At the r2SCAN+rVV10 level, BiAlCdTe(010) (Pmn2_1) shows a surface energy of 0.34 J/m².

At the DFT (r2SCAN) level, Sn2MgF6 (P2_1/c) shows a strongest infrared line of 441 cm-1, a strongest infrared line's intensity of 533 km/mol, a total infrared intensity of 2508 km/mol and a highest polar longitudinal frequency of 532 cm-1.

At the at 0 K, the Pockels tensor level, TeS4O14 (P2_1/c) shows a largest clamped Pockels coefficient r of 0.00 pm/V, a clamped n³r over the permittivity along the field in the best direction of 0.00 pm/V and a largest clamped n³r of 0.00 pm/V.

According to DFT-PBEsol, AlInSc2N4 (Cmmm) has a hole mass (harmonic mean over directions) of 0.301 m_e, a shear modulus (Hill average) of 144.7 GPa, a Young's modulus (Hill average) of 352.9 GPa, a Poisson's ratio (Hill average) of 0.219 and a longitudinal speed of sound in a polycrystal of 8.536 km/s.

According to DFT (r2SCAN), AuHo2 (Pnma) has a permittivity at 633 nm (ε1) of -0.80 and a permittivity at 633 nm (ε2) of 19.

At the hybrid DFT (HSE06) level, Al on Zr's site next to Ta on Hf's site in HfZrO4 (Pc) (an ordered alloy) shows a binding energy (positive if they attract) (Al_Zr(0) + Ta_Hf(+1) → Al_Zr–Ta_Hf(+1)) of 0.21 eV, a binding energy (positive if they attract) (Al_Zr(-1) + Ta_Hf(+1) → Al_Zr–Ta_Hf(0)) of 0.34 eV, a binding energy (positive if they attract) (Al_Zr(-1) + Ta_Hf(0) → Al_Zr–Ta_Hf(-1)) of 0.07 eV and a binding energy (positive if they attract) (Al_Zr(-1) + Ta_Hf(-1) → Al_Zr–Ta_Hf(-2)) of -0.01 eV.

According to DFT (r2SCAN), Al2CoV (P4/mmm) has a plasma frequency of 3.60 eV, a rms Fermi velocity of 4.04 ×10⁵ m/s, a resistivity times mean free path of 15.9 ×10⁻¹⁶ Ω m², a lowest plasma frequency of 3.40 eV, a highest plasma frequency of 3.70 eV and a resistivity times mean free path along best axis of 14.9 ×10⁻¹⁶ Ω m².

According to DFT (r2SCAN), Fe2Rh4GaAl (P4/mmm) has a resistivity times mean free path along worst axis of 18.2 ×10⁻¹⁶ Ω m² and a spin polarisation of current of 83 %.